Within r2SCAN, BaZnB$_2$O$_5$ (No. 5) is found to have a heat capacity at constant volume (50 K) of 35.1 J/(mol K), a heat capacity at constant volume (100 K) of 72.9 J/(mol K), a heat capacity at constant volume (200 K) of 117.9 J/(mol K), a heat capacity at constant volume (298 K) of 145.8 J/(mol K), a heat capacity at constant volume (600 K) of 189.9 J/(mol K) and a heat capacity at constant volume (1000 K) of 209.7 J/(mol K).
ZrCoSn (No. 189) was studied in r2SCAN, where its heat capacity at constant volume (50 K) equals 19.5 J/(mol K), its heat capacity at constant volume (100 K) equals 48.0 J/(mol K), its heat capacity at constant volume (200 K) equals 66.3 J/(mol K), its heat capacity at constant volume (298 K) equals 70.8 J/(mol K), its heat capacity at constant volume (600 K) equals 73.8 J/(mol K) and its heat capacity at constant volume (1000 K) equals 74.4 J/(mol K).
Within r2SCAN, MgTa$_2$S$_4$ (No. 44) is found to have a heat capacity at constant volume (50 K) of 25.9 J/(mol K), a heat capacity at constant volume (100 K) of 72.8 J/(mol K), a heat capacity at constant volume (200 K) of 131.6 J/(mol K), a heat capacity at constant volume (298 K) of 152.6 J/(mol K), a heat capacity at constant volume (600 K) of 168.7 J/(mol K) and a heat capacity at constant volume (1000 K) of 172.2 J/(mol K).
ScOI (No. 12) was studied in r²SCAN+rVV10, where its heat capacity at constant volume (50 K) equals 19.8 J/(mol K), its heat capacity at constant volume (100 K) equals 35.4 J/(mol K), its heat capacity at constant volume (200 K) equals 54.3 J/(mol K), its heat capacity at constant volume (298 K) equals 63.3 J/(mol K), its heat capacity at constant volume (600 K) equals 71.4 J/(mol K) and its heat capacity at constant volume (1000 K) equals 73.5 J/(mol K).
α-MnTe (No. 194) was studied in r²SCAN+rVV10, where its heat capacity at constant volume (50 K) equals 23.6 J/(mol K), its heat capacity at constant volume (100 K) equals 40.0 J/(mol K), its heat capacity at constant volume (200 K) equals 47.0 J/(mol K), its heat capacity at constant volume (298 K) equals 48.6 J/(mol K), its heat capacity at constant volume (600 K) equals 49.6 J/(mol K) and its heat capacity at constant volume (1000 K) equals 49.8 J/(mol K). Measurements on MnTe (P63/mmc) find a heat capacity of 17.4 cal/(mol K) (298 K).
Ca$_3$ZnCoO$_6$ (No. 15) was studied in r²SCAN+U, where its heat capacity at constant volume (50 K) equals 23 J/(mol K), its heat capacity at constant volume (100 K) equals 86 J/(mol K), its heat capacity at constant volume (200 K) equals 176 J/(mol K), its heat capacity at constant volume (298 K) equals 219 J/(mol K), its heat capacity at constant volume (600 K) equals 258 J/(mol K) and its heat capacity at constant volume (1000 K) equals 268 J/(mol K).
perovskite-type YRh$_3$B was studied in r2SCAN, where its heat capacity at constant volume (50 K) equals 30.0 J/(mol K), its heat capacity at constant volume (100 K) equals 69.5 J/(mol K), its heat capacity at constant volume (200 K) equals 97.5 J/(mol K), its heat capacity at constant volume (298 K) equals 109.0 J/(mol K), its heat capacity at constant volume (600 K) equals 120.0 J/(mol K) and its heat capacity at constant volume (1000 K) equals 123.0 J/(mol K).
Na$_3$Rh(NO$_2$)$_6$ (No. 166) was studied in r2SCAN, where its heat capacity at constant volume (50 K) equals 84 J/(mol K), its heat capacity at constant volume (100 K) equals 198 J/(mol K), its heat capacity at constant volume (200 K) equals 312 J/(mol K), its heat capacity at constant volume (298 K) equals 367 J/(mol K), its heat capacity at constant volume (600 K) equals 462 J/(mol K) and its heat capacity at constant volume (1000 K) equals 508 J/(mol K).
Within r2SCAN, Ca$_5$Ta$_4$O$_{15}$ (No. 165) is found to have a heat capacity at constant volume (50 K) of 70 J/(mol K), a heat capacity at constant volume (100 K) of 202 J/(mol K), a heat capacity at constant volume (200 K) of 377 J/(mol K), a heat capacity at constant volume (298 K) of 466 J/(mol K), a heat capacity at constant volume (600 K) of 557 J/(mol K) and a heat capacity at constant volume (1000 K) of 583 J/(mol K).
Within r2SCAN, zircon-type ScAsO$_4$ is found to have a heat capacity at constant volume (50 K) of 10.8 J/(mol K), a heat capacity at constant volume (100 K) of 42.0 J/(mol K), a heat capacity at constant volume (200 K) of 84.6 J/(mol K), a heat capacity at constant volume (298 K) of 107.4 J/(mol K), a heat capacity at constant volume (600 K) of 135.0 J/(mol K) and a heat capacity at constant volume (1000 K) of 144.0 J/(mol K).
Within r2SCAN, Li₃SmSb₂ (P-3m1, #164) is found to have a heat capacity at constant volume (50 K) of 44.4 J/(mol K), a heat capacity at constant volume (100 K) of 85.2 J/(mol K), a heat capacity at constant volume (200 K) of 122.4 J/(mol K), a heat capacity at constant volume (298 K) of 135.6 J/(mol K), a heat capacity at constant volume (600 K) of 145.8 J/(mol K) and a heat capacity at constant volume (1000 K) of 148.2 J/(mol K).
CaZn$_2$Al$_2$ (No. 139) was studied in r2SCAN, where its heat capacity at constant volume (50 K) equals 28.5 J/(mol K), its heat capacity at constant volume (100 K) equals 73.0 J/(mol K), its heat capacity at constant volume (200 K) equals 107.0 J/(mol K), its heat capacity at constant volume (298 K) equals 116.0 J/(mol K), its heat capacity at constant volume (600 K) equals 122.5 J/(mol K) and its heat capacity at constant volume (1000 K) equals 124.0 J/(mol K).
Within r2SCAN, La$_2$Ag$_2$O$_2$TeSe (No. 99) is found to have a heat capacity at constant volume (50 K) of 80.0 J/(mol K), a heat capacity at constant volume (100 K) of 132.8 J/(mol K), a heat capacity at constant volume (200 K) of 172.0 J/(mol K), a heat capacity at constant volume (298 K) of 184.8 J/(mol K), a heat capacity at constant volume (600 K) of 196.0 J/(mol K) and a heat capacity at constant volume (1000 K) of 198.4 J/(mol K).
rhombohedral LaCoO$_3$ was studied in r²SCAN+U, where its heat capacity at constant volume (50 K) equals 15.0 J/(mol K), its heat capacity at constant volume (100 K) equals 42.0 J/(mol K), its heat capacity at constant volume (200 K) equals 80.5 J/(mol K), its heat capacity at constant volume (298 K) equals 99.5 J/(mol K), its heat capacity at constant volume (600 K) equals 117.0 J/(mol K) and its heat capacity at constant volume (1000 K) equals 122.0 J/(mol K). In experiments on it, the heat capacity is 106 J/(mol K) (298 K).
MnCoSb (No. 225) was studied in r2SCAN, where its heat capacity at constant volume (50 K) equals 17.7 J/(mol K), its heat capacity at constant volume (100 K) equals 45.0 J/(mol K), its heat capacity at constant volume (200 K) equals 64.8 J/(mol K), its heat capacity at constant volume (298 K) equals 69.9 J/(mol K), its heat capacity at constant volume (600 K) equals 73.5 J/(mol K) and its heat capacity at constant volume (1000 K) equals 74.4 J/(mol K).
TiOF$_2$ (No. 20) was studied in r²SCAN+rVV10, where its heat capacity at constant volume (50 K) equals 10.0 J/(mol K), its heat capacity at constant volume (100 K) equals 31.2 J/(mol K), its heat capacity at constant volume (200 K) equals 62.4 J/(mol K), its heat capacity at constant volume (298 K) equals 77.6 J/(mol K), its heat capacity at constant volume (600 K) equals 92.8 J/(mol K) and its heat capacity at constant volume (1000 K) equals 97.2 J/(mol K).
AgAuSe4 (P2/c) was studied in r2SCAN, where its heat capacity at constant volume (50 K) equals 66.6 J/(mol K), its heat capacity at constant volume (100 K) equals 111.0 J/(mol K), its heat capacity at constant volume (200 K) equals 137.4 J/(mol K), its heat capacity at constant volume (298 K) equals 144.0 J/(mol K), its heat capacity at constant volume (600 K) equals 148.2 J/(mol K) and its heat capacity at constant volume (1000 K) equals 149.4 J/(mol K).
Ag2MgSnSe4 (I-4) was studied in r²SCAN+rVV10, where its heat capacity at constant volume (50 K) equals 86.4 J/(mol K), its heat capacity at constant volume (100 K) equals 141.6 J/(mol K), its heat capacity at constant volume (200 K) equals 180.0 J/(mol K), its heat capacity at constant volume (298 K) equals 189.6 J/(mol K), its heat capacity at constant volume (600 K) equals 196.8 J/(mol K) and its heat capacity at constant volume (1000 K) equals 198.4 J/(mol K).
Within r²SCAN+rVV10, Ba$_2$ZnSb$_2$ (No. 72) is found to have a heat capacity at constant volume (50 K) of 70.0 J/(mol K), a heat capacity at constant volume (100 K) of 105.5 J/(mol K), a heat capacity at constant volume (200 K) of 119.5 J/(mol K), a heat capacity at constant volume (298 K) of 122.0 J/(mol K), a heat capacity at constant volume (600 K) of 124.0 J/(mol K) and a heat capacity at constant volume (1000 K) of 124.5 J/(mol K).
ν-DyBO$_3$ was studied in r2SCAN, where its heat capacity at constant volume (50 K) equals 13.5 J/(mol K), its heat capacity at constant volume (100 K) equals 35.5 J/(mol K), its heat capacity at constant volume (200 K) equals 64.5 J/(mol K), its heat capacity at constant volume (298 K) equals 81.0 J/(mol K), its heat capacity at constant volume (600 K) equals 106.5 J/(mol K) and its heat capacity at constant volume (1000 K) equals 117.0 J/(mol K).
Ge$_3$AsP$_2$ (No. 12) was studied in r²SCAN+rVV10, where its heat capacity at constant volume (50 K) equals 33.0 J/(mol K), its heat capacity at constant volume (100 K) equals 74.4 J/(mol K), its heat capacity at constant volume (200 K) equals 118.8 J/(mol K), its heat capacity at constant volume (298 K) equals 133.8 J/(mol K), its heat capacity at constant volume (600 K) equals 145.2 J/(mol K) and its heat capacity at constant volume (1000 K) equals 148.2 J/(mol K).
CaCr$_2$O$_7$ (No. 4) was studied in r2SCAN, where its heat capacity at constant volume (50 K) equals 49 J/(mol K), its heat capacity at constant volume (100 K) equals 92 J/(mol K), its heat capacity at constant volume (200 K) equals 148 J/(mol K), its heat capacity at constant volume (298 K) equals 179 J/(mol K), its heat capacity at constant volume (600 K) equals 222 J/(mol K) and its heat capacity at constant volume (1000 K) equals 238 J/(mol K).
Within r²SCAN+rVV10, BiAlO$_3$ (No. 148) is found to have a heat capacity at constant volume (50 K) of 16.0 J/(mol K), a heat capacity at constant volume (100 K) of 35.0 J/(mol K), a heat capacity at constant volume (200 K) of 69.0 J/(mol K), a heat capacity at constant volume (298 K) of 90.5 J/(mol K), a heat capacity at constant volume (600 K) of 114.0 J/(mol K) and a heat capacity at constant volume (1000 K) of 120.5 J/(mol K).
Within r2SCAN, La$_5$Pd$_2$O$_{12}$ (No. 12) is found to have a heat capacity at constant volume (50 K) of 66 J/(mol K), a heat capacity at constant volume (100 K) of 173 J/(mol K), a heat capacity at constant volume (200 K) of 321 J/(mol K), a heat capacity at constant volume (298 K) of 390 J/(mol K), a heat capacity at constant volume (600 K) of 450 J/(mol K) and a heat capacity at constant volume (1000 K) of 466 J/(mol K).